Simulation summary

With r²SCAN+D4, we obtain for monoclinic C₃NBr [P2₁/m, No. 11] a unit cell volume (Z = 2) of 188.3 Å³.

With DFT (PBEsol), we obtain for tetragonal Zr₂N [P4₂/mnm, No. 136] a unit cell volume (6 atoms) of 94.32 Å³.

Calculations on cubic VGe [P2₁3, No. 198] with HSE06 hybrid DFT yield a unit cell volume (Z = 4) of 111.7 Å³.

With B3LYP, we obtain for triclinic Cu₁₆Al₁₆GeTe₁₅S₁₆ [P1, No. 1] a unit cell volume of 1524 Å³ and a number of atoms in the cell of 64.

Calculations on monoclinic HgZn₃Se₂Te₂ [Cm, No. 8] with PET-OMAD-S (machine-learned potential) yield a unit cell volume of 426.8 Å³, a number of atoms in the cell of 16 and a volume per atom of 26.68 Å³.

With r²SCAN+rVV10, we obtain for triclinic OsC₃O₃I₃ [P-1, No. 2] a unit cell volume of 483.8 Å³ and a number of formula units Z of 2.

Calculations on sulvanite Cu₃NbS₄ with r2SCAN meta-GGA yield a unit cell volume (8 atoms) of 165.3 Å³.

With r2SCAN meta-GGA, we obtain for monoclinic Sc₄FeBi [C2/c, No. 15] a unit cell volume of 549.1 Å³ and a number of formula units Z of 4.

With r2SCAN meta-GGA, we obtain for monoclinic Cd₃S₂Te [C2/m, No. 12] a unit cell volume (24 atoms) of 553.8 Å³.

Calculations on marcasite-type RuP₂ with r2SCAN meta-GGA yield a unit cell volume of 87.71 Å³ and a number of atoms in the cell of 6.

With r2SCAN meta-GGA, we obtain for monoclinic HfPd₅Pt₆ [P2/m, No. 10] a unit cell volume (Z = 1) of 184.9 Å³ and a volume per atom of 15.41 Å³.

With rev-vdW-DF2, we obtain for Sc2HfZrTi4Sb4 [Amm2] a unit cell volume (24 atoms) of 489.3 Å³.

Calculations on orthorhombic SnSi₂C₃ [Cmc2₁, No. 36] with DFT (PBEsol) yield a unit cell volume (24 atoms) of 285.7 Å³ and a volume per atom of 11.90 Å³.

Calculations on Ba2MgCdPt4In2 [C222] with HISS+SOC yield a unit cell volume of 472.5 Å³, a number of formula units Z of 2 and a volume per atom of 23.62 Å³.

With DFT (PBEsol), we obtain for CdZnO2 [R3m] a unit cell volume (hexagonal axes, 24 atoms) of 330.7 Å³.

With DFT (PBE), we obtain for trigonal CsInI₂ [P-3m1, No. 164] a unit cell volume (Z = 1) of 207.2 Å³.